Ta0.9La0.1O2.4/GaN insulator-semiconductor interface by r²SCAN (remark: a learned potential made the glass) -> ρ (insulator) 7.07 g/cm^3, insulator's high-frequency relative permittivity ε∞ 4.07
amorphous Y0.6Ga0.4O1.5 on Ge by r²SCAN (remark: a learned potential made the glass; this method failed its lab check) -> ρ (insulator) 5.062 g/cm^3, insulator's high-frequency relative permittivity ε∞ 3.655
La0.8Si0.2O1.6/GaN insulator-semiconductor interface by r²SCAN (remark: a learned potential made the glass) -> ρ (insulator) 5.60 g/cm^3, insulator's high-frequency relative permittivity ε∞ 3.79
Mg0.7P0.3O1.45/GaN insulator-semiconductor interface by r²SCAN (remark: a learned potential made the glass) -> ρ (insulator) 2.707 g/cm^3, insulator's high-frequency relative permittivity ε∞ 2.442